HSE06 gives CdCuF4 in I4/mcm (remark: other calculations of this phase find no net moment) a total magnetic moment of 1.00 μB per formula unit.

r2SCAN predicts that V5S8 in C2/m has a total magnetic moment of 0.00 μB per formula unit.

LDA predicts that Ce2STeH2 in #164 (remark: another spin order may be lower) has a total magnetic moment of 1.89 μB per formula unit.

r2SCAN gives Pt5CuGe3 in #119 a total magnetic moment of 0.00 μB per formula unit.

optB88-vdW predicts that Ir3Co4Rh in #99 (remark: another spin order may be lower) has a total magnetic moment of 6.16 μB per formula unit.

r2SCAN gives GdSbO4 in #13 (remark: another spin order may be lower) a total magnetic moment of 7.00 μB per formula unit.

HSEsol predicts that BaSrCu4O4 in #119 has a total magnetic moment of 0.00 μB per formula unit.

PBEsol predicts that TaVTe5Se3 in #1 (remark: another spin order may be lower) has a total magnetic moment of 0.56 μB per formula unit.

MVS predicts that Hf8Ru2CoRh in #139 (remark: another spin order may be lower) has a total magnetic moment of 0.69 μB per formula unit.

r2SCAN predicts that KInH4 in #62 has a total magnetic moment of 0.00 μB per formula unit.

rVV10 predicts that GdAlO3 perovskite in Pnma (remark: in its own antiferromagnetic order) has a total magnetic moment of 0.00 μB per formula unit.

r2SCAN+U gives LiCo2AlO4 in #7 a total magnetic moment of 0.00 μB per formula unit.

r2SCAN predicts that Re7CoN2 in #12 (remark: the magnetic order is undecided) has a total magnetic moment of 0.00 μB per formula unit.

r2SCAN predicts that SrTaNbO4 in #26 has a total magnetic moment of 0.00 μB per formula unit.

r2SCAN gives Li2NiH2 in #139 (remark: the magnetic order is undecided) a total magnetic moment of 0.12 μB per formula unit.

r2SCAN predicts that KAuSe in #194 has a total magnetic moment of 0.00 μB per formula unit.